formula	symmetry	functional	result
rhombohedral barium bismuth fluoride (BaBiF$_6$)	No. 166	DFT-r2SCAN	basal-plane hole effective mass 5.6 mₑ; hole effective mass along [001] 2.2 mₑ
orthorhombic aluminum niobium oxide (AlNbO$_4$)	No. 60	DFT-r2SCAN	hole effective mass along the a axis 1.4 mₑ; hole effective mass along [001] 1.4 mₑ; hole mass along the b-axis 4.5 mₑ